Calculated properties

We ran r2SCAN on MgGaF5 in P212121 and found that its root-mean-square displacement of fluorine atoms along a at 298 K is 0.099 Å, its root-mean-square displacement of fluorine atoms along b at 298 K is 0.099 Å and its r.m.s. amplitude of thermal vibration of F along the c-axis at T = 298 K is 0.100 Å.
We ran r2SCAN on AlAsO4 in P3_121, trigonal and found that its r.m.s. amplitude of thermal vibration of Al along the c-axis at T = 298 K is 0.101 Å, its rms thermal displacement of Al atoms normal to the c axis at 298 K is 0.095 Å, its r.m.s. amplitude of thermal vibration of As along the c-axis at T = 298 K is 0.097 Å, its rms thermal displacement of As atoms normal to the c axis at 298 K is 0.092 Å, its r.m.s. amplitude of thermal vibration of O along the c-axis at T = 298 K is 0.125 Å and its rms thermal displacement of O atoms normal to the c axis at 298 K is 0.123 Å.
We ran r²SCAN+U on FeAs2O6 in C2/m and found that its root-mean-square displacement of oxygen atoms along a at 298 K is 0.067 Å, its root-mean-square displacement of oxygen atoms along b at 298 K is 0.068 Å and its r.m.s. amplitude of thermal vibration of O along the c-axis at T = 298 K is 0.073 Å.
We ran r2SCAN on GaSrSbO5 in C2/c, monoclinic and found that its root-mean-square displacement of antimony atoms along a at 298 K is 0.062 Å, its root-mean-square displacement of antimony atoms along b at 298 K is 0.059 Å, its r.m.s. amplitude of thermal vibration of Sb along the c-axis at T = 298 K is 0.060 Å, its root-mean-square displacement of oxygen atoms along a at 298 K is 0.090 Å, its root-mean-square displacement of oxygen atoms along b at 298 K is 0.079 Å and its r.m.s. amplitude of thermal vibration of O along the c-axis at T = 298 K is 0.094 Å.